[DFT (LDA)] rhenium iridium boride (ReIr2B2) in I4/mmm: net magnetic moment = 0.00 μB per formula unit
[DFT-PBE] Na3(BF4)I2 in P21: net magnetic moment = 0.00 μB per formula unit
[r²SCAN+rVV10] bismuth fluoride (Bi5F) in I-4m2: net magnetic moment = 0.00 μB per formula unit
[DFT-r2SCAN] Ta-Fe-Co-Ni compound Ta2FeCoNi4 in Cmmm (remark: another spin order may be lower): net magnetic moment = 3.30 μB per formula unit
[DFT-r2SCAN] Y-Ag-Ga compound Y3Ag3Ga8 in Immm: net magnetic moment = 0.00 μB per formula unit
[r²SCAN+rVV10] In2TeSe in P-6m2: net magnetic moment = 0.00 μB per formula unit
[DFT-r2SCAN] orthorhombic Li2NiO2: net magnetic moment = 0.00 μB per formula unit
[DFT (LDA)] tungsten iron germanide (W4Fe5Ge) in P4/mmm (remark: another spin order may be lower): net magnetic moment = 6.85 μB per formula unit